Calculated properties

Calculations on holes in the valence band of hexagonal K<sub>2</sub>Se<sub>2</sub> (No. 189) with HSE06+SOC yield a S (600 K, doping 1e+18 cm⁻³) of 658 μV/K, a S (600 K, doping 1e+19 cm⁻³) of 460 μV/K, a S (600 K, doping 1e+20 cm⁻³) of 268 μV/K and a S (600 K, doping 1e+21 cm⁻³) of 117 μV/K. Calculations on Si2BP (P2221) with r²SCAN+rVV10 yield an average volume per atom of 15.4 Å³/atom. With r²SCAN shifted to the HSE06 gap+SOC, we obtain for RbPb2F5 (Immm) a direct absorption onset at α = 1 μm⁻¹ of 4.98 eV, a calculated E<sub>onset</sub> − E<sub>g</sub> of 0.14 eV, a direct absorption onset at α = 10 μm⁻¹ of 5.05 eV, a coefficient of direct absorption for 589 nm light of 0.00 per μm and an ideal solar cell efficiency η (thickness L = 0.5 μm, direct absorption) of 0.0 %. Calculations on hexagonal Y<sub>3</sub>RhPd<sub>2</sub>In<sub>3</sub> (No. 189) with DFT-r2SCAN yield an elastic modulus c<sub>11</sub> of 130 GPa, an elastic modulus c<sub>12</sub> of 87.6 GPa, an elastic modulus c<sub>13</sub> of 85.9 GPa, an elastic modulus c<sub>33</sub> of 106 GPa and an elastic modulus c<sub>44</sub> of 40.9 GPa. With r²SCAN+rVV10, we obtain for monoclinic IrH<sub>2</sub>F<sub>6</sub> (No. 14) a mean local plus induced spin moment per Ir atom of 1 Bohr magnetons. With r²SCAN shifted to the HSE06 gap, we obtain for monoclinic K<sub>3</sub>HgF<sub>6</sub> (No. 14) a static refractive index n(0) of 1.57, an ε<sub>inf</sub> of 2.45, a n(589 nm) of 1.60, a birefringence Δn at long wavelengths of 0.105, a birefringence at 589 nm of 0.154 and a direct absorption onset at α = 1 μm⁻¹ of 1.56 eV. Calculations on a Ni (111) coating on Zr-ended SrZrO<sub>3</sub> (101) (orthorhombic perovskite structure) with r²SCAN+rVV10 with HSE06 band edges yield a barrier height Φ<sub>Bn</sub> of 2.37 eV. Calculations on the complex formed by Si on the N site and B incorporated on the Si sublattice in β-Si<sub>3</sub>N<sub>4</sub> (No. 176) with PBE0 (remark: B_Si–Si_N can rearrange into a lower defect) yield an association energy for B<sub>Si</sub><sup>×</sup> + Si<sub>N</sub><sup>••</sup> → (B<sub>Si</sub>-Si<sub>N</sub>)<sup>••</sup> (positive = bound) of 3.91 eV and an association energy for B<sub>Si</sub><sup>×</sup> + Si<sub>N</sub><sup>•</sup> → (B<sub>Si</sub>-Si<sub>N</sub>)<sup>•</sup> (positive = bound) of 2.61 eV. Calculations on monoclinic RbSmP<sub>4</sub>O<sub>12</sub> (No. 15) with DFT-r2SCAN yield a total (electronic + ionic) dielectric constant of 7.0. With r²SCAN+SOC, we obtain for tetragonal Ti<sub>2</sub>VCo (No. 123) an orbital magnetic moment of titanium with spins along c of -0.006 Bohr magnetons, an orbital magnetic moment of vanadium with spins along c of -0.019 Bohr magnetons, an orbital magnetic moment of cobalt with spins along c of 0.040 Bohr magnetons, a local orbital moment on Ti for spin quantisation along the a axis of -0.005 Bohr magnetons, a local orbital moment on V for spin quantisation along the a axis of -0.019 Bohr magnetons and a local orbital moment on Co for spin quantisation along the a axis of 0.038 Bohr magnetons. Calculations on Cs3Ho2Br9 (R-3c) with r²SCAN+rVV10 and r²SCAN yield a wavenumber of the most intense infrared band of 189 cm⁻¹, an IR intensity of the most intense mode of 338 km/mol, a summed IR intensity ΣI_IR of 1026 km/mol and a highest polar LO phonon frequency of 210 cm⁻¹. With DFT-r2SCAN, we obtain for hexagonal HfZrSi (No. 189) a d<sub>NN</sub>(Hf–Si) of 2.64 Å and a d<sub>NN</sub>(Zr–Si) of 2.91 Å. With DFT-PBEsol, we obtain for Lu4Ir2AgAuC2 (I4/mmm) a lowest zone-centre optic mode frequency (negative when imaginary) of -34.21 cm⁻¹. Calculations on a statistically disordered mixed crystal of Mo(Se<sub>0.1165</sub>Te<sub>0.8835</sub>)<sub>2</sub> (No. 194) with DFT-HSE06 yield a calculated band gap with SOC of 1.22 eV, a calculated direct gap E<sub>g</sub>^dir of 1.44 eV and a calculated band gap bowing parameter of 0.01 eV. With DFT-r2SCAN, we obtain for cubic AgRh<sub>2</sub>S<sub>4</sub> (No. 227) a mean Bader effective charge Q<sub>B</sub> of Ag of 0.47 e, a mean Bader effective charge Q<sub>B</sub> of Rh of 0.63 e and a mean Bader effective charge Q<sub>B</sub> of S of -0.43 e. Calculations on Na2H4GaO4Cl (P4/nmm) with evGW0@r²SCAN yield a calculated VBM–CBM gap of 7.77 eV.